Computed values

r2SCAN predicts that a neutral vacant S site in cubic Zr3Li4S8 (P4132) has a net moment change per monovacancy (ΔM_vac) of 1.31 Bohr magnetons.
r2SCAN gives a neutral vacant Ni site in orthorhombic Pt3NiW2 (Pmma) a net moment change per monovacancy (ΔM_vac) of 0.00 Bohr magnetons.
r2SCAN+rVV10 gives a neutral vacant Cu site in orthorhombic GaCuTeSe (I212121) a net moment change per monovacancy (ΔM_vac) of 0.00 Bohr magnetons.
r2SCAN predicts that a neutral vacant Be site in orthorhombic BeIr2SrB (Fdd2) has a net moment change per monovacancy (ΔM_vac) of 0.00 Bohr magnetons.
r2SCAN gives a neutral vacant Be site in hexagonal Be3BaO4 (P-62c) a net moment change per monovacancy (ΔM_vac) of 2 Bohr magnetons.
r2SCAN gives a neutral O vacancy in La3YSc4O12 (Pm) a net moment change per monovacancy (ΔM_vac) of 0.00 Bohr magnetons.
r2SCAN+rVV10 gives a neutral vacant Ag site in hexagonal AgRb5P2 (P63/mmc) a net moment change per monovacancy (ΔM_vac) of 0.98 Bohr magnetons.
r2SCAN gives a neutral vacant O site in rhombohedral BaZnC2O6 (R3) a net moment change per monovacancy (ΔM_vac) of 0.00 Bohr magnetons.